Crystal & Space group & Theory & Remark & Result \\
\hline
ScNaNbVO$_{7}$ & P1, no. 1 & r2SCAN & - & unit-cell volume 153.1 Å³; number of atoms in the cell 11; volume per atom 13.92 Å³ \\
CdZnSe2 & R3m & PBE+D3(BJ) & - & conventional cell volume (hexagonal axes) 307.2 Å³; number of formula units Z 3 \\
Ni6CoMn8O23F & P1 & r2SCAN & - & unit cell volume (Z = 1) 359.6 Å³ \\
rhombohedral BiInNa$_{2}$I$_{6}$ & R3 & LDA & - & unit cell volume (hexagonal axes, 30 atoms) 1116 Å³ \\
TiPdBe & Pnma, no. 62 & r2SCAN & - & volume of the unit cell (12 atoms) 158.4 Å³ \\
ZnInGaO$_{4}$ & P2/m, no. 10 & r2SCAN & - & volume of the unit cell 336.6 Å³; number of formula units Z 4 \\
Ba$_{2}$MnMoO$_{6}$ & Fm$\bar{3}$m, no. 225 & LDA & doubtful & unit cell volume (40 atoms) 484.5 Å³ \\
CaMn3N3 & P21/m & r2SCAN & - & volume of the conventional unit cell 162.0 Å³; number of formula units Z 2 \\
Ca2AuIn & P4/mmm & r2SCAN & - & unit cell volume 103.7 Å³; number of atoms in the cell 4 \\
scheelite-type LiBiF$_{4}$ & - & r2SCAN & - & cell volume V 311.5 Å³; number of formula units Z 4 \\
ZrO$_{2}$ & Pca2$_{1}$, no. 29 & rigid-ion Morse (force field) & - & cell volume V (12 atoms) 137.0 Å³ \\
cubic perovskite CsPbBr$_{3}$ & - & r2SCAN+rVV10 & - & cell volume 203.8 Å³; number of formula units Z 1; volume per atom 40.76 Å³ \\